tetragonal Ga3Rh4MgY2 (space group P-4m2) was studied in DFT (r2SCAN), where its cell volume V equals 180.1 Å³ and its number of atoms in the cell equals 10.
D022 VAl3 (space group I4/mmm) was studied in HSEsol, where its unit cell volume equals 113.0 Å³ and its number of formula units Z equals 2.